Simulation summary

Task: estimate the PBEsol result for WTi3Si4 (Pmm2).
Answer: conventional cell volume 115.9 Å³ and number of atoms in the cell 8

Q: What does PBEsol give for Ta4Ag (I4/m, No. 87)?
A: The conventional cell volume (10 atoms) is 176.2 Å³.

Task: estimate the r2SCAN result for CsRbF2 (Pmmn, No. 59).
Answer: conventional cell volume (8 atoms) 194.8 Å³

Task: estimate the HISS result for K4Ca2Cd2Bi3Sb (Fmm2, No. 42).
Answer: conventional cell volume (Z = 4) 1742 Å³

Q: What does PET-OMAD-S (machine-learned potential) give for Sr8AuN4 (R-3m, No. 166)?
A: The conventional cell volume (hexagonal axes, 39 atoms) is 1083 Å³.

Q: What does revPBE give for Ni3PdGeSi3 (Pm, No. 6)?
A: The conventional cell volume is 108.6 Å³ and the number of atoms in the cell is 8.

Task: estimate the LDA result for KLaTe2 (R-3m, No. 166).
Answer: conventional cell volume (hexagonal axes, Z = 3) 434.9 Å³

Task: estimate the r2SCAN result for MnRh4Ge2 (R-3m, No. 166).
Answer: conventional cell volume (hexagonal axes, 21 atoms) 304.7 Å³

Task: estimate the r2SCAN result for Rb2CuP (Pnma).
Answer: conventional cell volume 513.8 Å³ and number of atoms in the cell 16

Q: What does PET-OMAD-S (machine-learned potential) give for Ti3Ir (Cmcm)?
A: The conventional cell volume is 242.5 Å³ and the number of atoms in the cell is 16.

Task: estimate the MACE-MPA-0 (machine-learned potential) result for L12 ScAl3.
Answer: conventional cell volume 69.19 Å³ and number of atoms in the cell 4

Q: What does r2SCAN give for MnRhSi (P-62m)?
A: The conventional cell volume is 124.3 Å³ and the number of atoms in the cell is 9.

Q: What does GFN1-xTB (tight binding) give for SiGe (Imm2)?
A: The conventional cell volume is 277.7 Å³ and the number of atoms in the cell is 12.

Task: estimate the r2SCAN+rVV10 result for BaLa2SbTe2 (P-3m1).
Answer: conventional cell volume (Z = 1) 220.7 Å³ and volume per atom 36.78 Å³

Q: What does PBE give for LiPd2Zn (Fm-3m)?
A: The conventional cell volume is 221.9 Å³ and the number of formula units Z is 4.

Task: estimate the PET-OMAD-S (machine-learned potential) result for SnSi7C8 (Pm, No. 6).
Answer: conventional cell volume 175.8 Å³ and number of formula units Z 1

Q: What does SevenNet-0 (machine-learned potential) give for ZrTa2C3 (P21/m)?
A: The conventional cell volume is 141.6 Å³, the number of atoms in the cell is 12 and the volume per atom is 11.80 Å³.

Task: estimate the HSE06 result for Li (I4/mmm).
Answer: conventional cell volume (2 atoms) 41.33 Å³

Task: estimate the PET-OMat-S+D3(BJ) (machine-learned potential) result for GeO2 (I41/amd).
Answer: conventional cell volume 127.8 Å³, number of formula units Z 4 and volume per atom 10.65 Å³

Task: estimate the revTPSS result for In2PSb (P3m1, No. 156).
Answer: conventional cell volume 121.1 Å³, number of atoms in the cell 4 and volume per atom 30.28 Å³

Task: estimate the PET-OMat-S (machine-learned potential) result for HfPdAgCd (F-43m).
Answer: conventional cell volume 294.2 Å³, number of formula units Z 4 and volume per atom 18.39 Å³

Q: What does SevenNet-0 (machine-learned potential) give for Fe5Ni3 (Cmmm)?
A: The conventional cell volume (16 atoms) is 183.1 Å³.

Task: estimate the PBEsol result for TaZrCu (I4mm).
Answer: conventional cell volume 101.4 Å³ and number of atoms in the cell 6

Task: estimate the PBEsol result for SrY2Ni4Ga2 (C2/m).
Answer: conventional cell volume (18 atoms) 325.4 Å³ and volume per atom 18.08 Å³

Task: estimate the PBE result for Mg3Ni2AuH3 (Pmmm, No. 47).
Answer: conventional cell volume (9 atoms) 101.7 Å³ and volume per atom 11.30 Å³

Q: What does r2SCAN+U give for Sr3NiO5 (P-1, No. 2)?
A: The conventional cell volume is 513.0 Å³, the number of atoms in the cell is 36 and the volume per atom is 14.25 Å³.

Task: estimate the SevenNet-0 (machine-learned potential) result for SnSi3O8 (R3m, No. 160).
Answer: conventional cell volume (hexagonal axes) 713.2 Å³ and number of atoms in the cell 36

Q: What does r2SCAN give for TlCuBrI (P3m1, No. 156)?
A: The conventional cell volume is 142.4 Å³ and the number of formula units Z is 1.

Task: estimate the PBE result for Ge2ZrSnO6 (P4/mmm, No. 123).
Answer: conventional cell volume 137.1 Å³, number of formula units Z 1 and volume per atom 13.71 Å³

Q: What does LDA give for Pb5Se4Te (C2/m, No. 12)?
A: The conventional cell volume is 560.1 Å³ and the number of formula units Z is 2.

Q: What does r2SCAN give for Na5Sr6Mg7 (P-3m1, No. 164)?
A: The conventional cell volume (18 atoms) is 640.4 Å³.

Q: What does PBEsol give for Nb2Pt3 (Immm, No. 71)?
A: The conventional cell volume (10 atoms) is 157.5 Å³ and the volume per atom is 15.75 Å³.